First-principles data

With r2SCAN with HSE06 band edges, we obtain for the Zn vacancy in tetragonal P4SiSnZn2 (space group I-4, No. 82) (Wyckoff position 2c at (0, 0.5, 0.25)) (remark: further charges may be stable) a ZPL (e⁻ capture at q = +2) of 1.41 eV, a Franck–Condon shift for electron capture at charge +2 of 0.20 eV, a mean phonon energy of the q → q − 1 electron-capture transition with q = +2 of 28 meV, a lower bound on the Huang–Rhys factor S for electron capture in charge state +2 of 7.1, a classical activation energy for non-radiative electron capture by a centre of charge +2 of 1.86 eV and a peak photon energy emitted if electron capture by the +2 charge state is radiative of 1.22 eV.
Calculations on Fe incorporated on the Sc sublattice in orthorhombic Sc2Te3 (space group Fddd, No. 70) (Wyckoff position 16g (0.12, 0.12, 0.04)) with r2SCAN+rVV10 with HSE06 band edges yield a ZPL (e⁻ capture at q = 0) of 0.43 eV, a Franck–Condon shift for electron capture at charge 0 of 0.19 eV, a mean phonon energy of the q → q − 1 electron-capture transition with q = 0 of 20 meV, a lower bound on the Huang–Rhys factor S for electron capture in charge state 0 of 9.5, a classical activation energy for non-radiative electron capture by a centre of charge 0 of 0.08 eV and a peak photon energy emitted if electron capture by the 0 charge state is radiative of 0.24 eV.
Calculations on N incorporated on the O sublattice in orthorhombic Ca3O7Ti2 (space group Cmc21, No. 36) (at (0.08, 0.04, 0.24) on the 8b Wyckoff position) with r2SCAN with HSE06 band edges (remark: further charges may be stable) yield a ZPL (e⁻ capture at q = 0) of 2.35 eV.
With r2SCAN+rVV10 with HSE06 band edges, we obtain for Ni on Sn's site in SnS2 (space group R-3m) (site 6c at 0 0 0.44) (remark: further charges may be stable) a zero-phonon line for hole capture in charge state -1 of 1.73 eV, a Franck-Condon shift dFC for capture of a hole by a center of charge -1 of 0.43 eV, a mean phonon energy ħω for hole capture at q = -1 of 25 meV, a Huang–Rhys factor (lower bound) for hole capture in the -1 charge state of 17.5, a classical hole capture barrier (q = -1) of 0.98 eV and a free-to-bound emission peak (radiative hole capture, initial q = -1) of 1.30 eV.